Simulation summary

KAg3HfTe4 in P-43m
functional: M06-SX
unit cell volume (9 atoms): 319.8 Å³
volume per atom: 35.53 Å³

monoclinic Ag1 Au1 I4 in P2₁/c, No. 14
functional: HSE06+D3
cell volume: 379.8 Å³
number of formula units Z: 2

chlorargyrite (AgCl)
functional: PET-OMAD-S+D3(BJ) (machine-learned potential)
unit cell volume (8 atoms): 154.6 Å³

rhombohedral Bi3 Sb1 Te6 in R3m, No. 160
functional: DFT (LDA)
conventional cell volume (hexagonal axes, Z = 3): 981.7 Å³

HfGeP in P4/nmm
functional: DFT-r2SCAN
cell volume: 104.9 Å³
number of formula units Z: 2

orthorhombic Hf1 K2 S3 in Cmcm, No. 63
functional: r²SCAN+rVV10
cell volume: 671.8 Å³
number of formula units Z: 4

ZrVF6 in Fm-3m
functional: DFT-r2SCAN
unit cell volume (Z = 4): 539.2 Å³

tetragonal Bi3 O2 S3 in I4/mmm, No. 139
functional: r²SCAN+rVV10
cell volume (32 atoms): 657.3 Å³
volume per atom: 20.54 Å³

SrIrPdGa2 in P4/nmm
functional: DFT-r2SCAN
volume of the conventional unit cell: 194.0 Å³
number of formula units Z: 2

orthorhombic Al5 Ga3 N8 in C222, No. 21
functional: DFT-r2SCAN
cell volume: 277.8 Å³
number of formula units Z: 2
volume per atom: 8.682 Å³

trigonal Ag3 In13 Ni6 Zn2 in P3m1, No. 156
functional: DFT-r2SCAN
conventional cell volume: 458.2 Å³
number of atoms in the cell: 24
volume per atom: 19.09 Å³

orthorhombic Nb3 O8 W1 in Cmmm, No. 65
functional: DFT-r2SCAN
unit cell volume (Z = 2): 279.5 Å³